DFT results

monoclinic F2I4Rb2U (C2/m) by r2SCAN+U -> U magnetic moment 1.57 μB, F magnetic moment -0.04 μB
tetragonal Ba3O6Ti2 (I4/mmm) by r2SCAN+U -> Ti magnetic moment 0.33 μB
rhombohedral Br6PuSr (R-3) by r2SCAN+rVV10 -> Pu magnetic moment 4.03 μB, Br magnetic moment -0.04 μB
monoclinic CGe2La6 (P21/c) by r²SCAN -> C magnetic moment -0.06 μB
orthorhombic CsInSe3Yb (Cmcm) by r2SCAN+rVV10 -> Yb magnetic moment 0.13 μB
monoclinic Br4I2NpTl2 (C2/m) by r2SCAN+U -> Np magnetic moment 3.02 μB, I magnetic moment -0.04 μB, Br magnetic moment -0.03 μB
Ag2MnAuCl8 (P-1) by r2SCAN+U -> Ag magnetic moment -0.03 μB, Mn magnetic moment 3.85 μB